First-principles data

According to r2SCAN+rVV10, amorphous (SiO2)0.734(Al2O3)0.266 (remark: a learned potential made the glass) has a vibrational entropy at 300 K of 1.70 k_B per atom and a zero-point energy of 99.3 meV/atom.
According to r2SCAN+rVV10, amorphous (Al2O3)0.299(PbO)0.299(GeO2)0.208(ZrO2)0.195 (remark: a learned potential made the glass) has a vibrational entropy at 300 K of 2.38 k_B per atom and a zero-point energy of 74.9 meV/atom.
At the r2SCAN+rVV10 level, amorphous (HfO2)0.65(ZrO2)0.35 (remark: a learned potential made the glass) shows a vibrational entropy at 300 K of 2.39 k_B per atom and a zero-point energy of 67.6 meV/atom.
According to r2SCAN+rVV10, amorphous As13Sb32Te55 (remark: a learned potential made the glass) has a vibrational entropy at 300 K of 5.98 k_B per atom and a zero-point energy of 17.8 meV/atom.